compound & symmetry & system & functional & result \\
\hline
rhombohedral Li$_{2}$Cd(CO$_{3}$)$_{2}$ & R$\bar{3}$ & - & r2SCAN+rVV10 & energy separation ΔE to the next valence band 0.14 eV \\
tetragonal CoAl$_{5}$ & P4/mmm & in the AgAl$_{5}$ lattice & PET-OMat-S (machine-learned potential) & elastic stiffness constant C$_{11}$ 94.69 GPa; elastic stiffness constant C$_{12}$ 42.74 GPa; elastic stiffness constant C$_{13}$ 35.27 GPa; elastic stiffness constant C$_{33}$ 73.76 GPa; elastic stiffness constant C$_{44}$ -6.34 GPa \\